Simulation summary

formula  symmetry  method  Tc within anisotropic Migdal-Eliashberg theory at the r2SCAN level [K]
HfTaNb2C3N  P4/mmm  anisotropic Eliashberg theory in r2SCAN  18.8